Within r2SCAN shifted to the HSE06 gap, BaAg2TiF8 (space group P2/m) is found to have a direct optical absorption onset E_onset at 1 μm⁻¹ of 3.83 eV, a computed optical absorption onset relative to E_g of 0.09 eV, a direct optical absorption onset E_onset at 10 μm⁻¹ of 3.94 eV, a direct-transition absorption coefficient α(589 nm) of 0.00 per μm and a photovoltaic efficiency limit of a 0.5 μm film from direct optical transitions of 0.2 %.

Within DFT (r2SCAN), La3Au3Si2 (space group Cmcm) is found to have a real relative permittivity (n² − k²) at 633 nm of 0.40 and an Im(ε) at 633 nm of 18.

Within HSE06 + SOC, p-type transport in C24H20BRb (space group I-42m) (remark: The holes are so heavy that they may hop rather than move in bands, which the calculation assumes) is found to have a Seebeck coefficient at 300 K and a carrier concentration of 1e+18 cm⁻³ of 798 μV K⁻¹, a Seebeck coefficient at 300 K and a carrier concentration of 1e+19 cm⁻³ of 600 μV K⁻¹, a Seebeck coefficient at 300 K and a carrier concentration of 1e+20 cm⁻³ of 401 μV K⁻¹ and a Seebeck coefficient at 300 K and a carrier concentration of 1e+21 cm⁻³ of 198 μV K⁻¹.

ThPtAl (space group P-62m) was studied in DFT (r2SCAN), where its main component V_zz of the EFG tensor at Th equals -25.1 ×10²¹ V/m², its magnitude of the Th quadrupole coupling constant equals 1890 MHz, its highest NQR transition frequency for Th equals 559 MHz, its main component V_zz of the EFG tensor at Al equals -1.04 ×10²¹ V/m² and its (V_xx − V_yy)/V_zz at the Al site equals 0.39.

LaCo3B (space group Imma) was studied in r2SCAN + SOC, where its spin-only saturation magnetization μ₀M_s equals 0.58 T.

Within r2SCAN+U, CrSb(SeO3)4 (space group P21/c) is found to have an incompressibility of 46 GPa.

The P interstitial (P_i) in hexagonal BN was studied in DD-RSH-CAM, where its ZPL energy for hole capture by the -1 charge state equals 3.55 eV, its relaxation energy for hole capture in charge state -1 equals 0.79 eV, its mean phonon energy of the q → q + 1 hole-capture transition with q = -1 equals 101 meV, its lower bound on the HR factor for hole capture at charge -1 equals 7.8, its classical nonradiative hole-trapping barrier (defect charge -1 before capture) equals 2.39 eV and its peak photon energy emitted if hole capture by the -1 charge state is radiative equals 2.75 eV.

Within r2SCAN+rVV10, Sc2SbTe (space group R3m) is found to have a N(E_F) including spin-orbit coupling of 0.76 per eV per atom.

NaMoIn2F6 (space group Fm-3m) was studied in MACE-MPA-0 (machine-learned potential) (remark: without LO-TO splitting), where its highest-frequency Γ mode without LO–TO splitting equals 482 cm⁻¹.

Within r2SCAN+rVV10 with HSE06 band edges, La on Sr's site in SrMg2As2 (space group P-3m1) (in the growth that favours it most) (remark: further charges may be stable) is found to have an E_form (E_F at midgap) of -0.49 eV.

Cd2TeS (space group P-4m2) was studied in r2SCAN+rVV10, where its ρ equals 5.40 g/cm^3, its formation energy ΔE_cp relative to the most competing phases equals 39 meV atom⁻¹ and its cohesive energy (E_coh) equals 2.67 eV atom⁻¹.

Within optPBE-vdW, Ni2Pd5 (space group C2/m) is found to have a near-Fermi-level density of states (DOS, window half-width ≈ 0.2 eV) of 1.666 states/eV per atom, a spin polarization around the Fermi energy of -63.20 % and a maximum atom-resolved spin moment of 0.876 μB.

CeAu3Al7 (space group R-3c) was studied in DFT (r2SCAN), where its worst-axis ρ_0λ equals 67.7 ×10⁻¹⁶ Ω m².

NbPt8Al2 (space group C2/m) was studied in DFT (r2SCAN), where its enthalpy of formation equals -0.71 eV atom⁻¹.

LaIn2Ge (space group P4mm) was studied in DFT (r2SCAN), where its ħω_p,a equals 4.2 eV and its c-axis plasma frequency equals 2.3 eV.

Within DFT (r2SCAN), Ca5In (space group P4/mmm) is found to have an imaginary part of the dielectric constant due to interband transitions at 3 eV of 3.4 and an imaginary part of the dielectric constant due to interband transitions at 5 eV of 3.0.